Calculated properties

1. Nb2PdGa3 intermetallic in P63/mmc: r2SCAN K_0 175 GPa
2. thorium tin germanide ThSnGe in Cmcm: r2SCAN K_0 88 GPa
3. TaCo2Al3 intermetallic in P4/mmm: SevenNet-0 (machine-learned potential) K_0 198 GPa
4. Sr2Mg6AgZn in R-3m: r2SCAN K_0 34 GPa
5. BaCa3Ir in Pm-3m: r2SCAN K_0 31 GPa
6. Rb2PtBrCl3 in Amm2: r2SCAN+rVV10 K_0 15 GPa
7. MgNiGe2O6 in C2/c: r2SCAN+U K_0 139 GPa
8. nickel platinum selenide NiPt2Se6 in R-3: rVV10 K_0 59 GPa